rhombohedral Tl2In2Te3 in R-3m, rhombohedral, element: Te by r2SCAN, with a core hole => mean Te 3d5/2 binding energy with a core hole 573.05 eV, range of the Te 3d5/2 binding energies over the sites 1.42 eV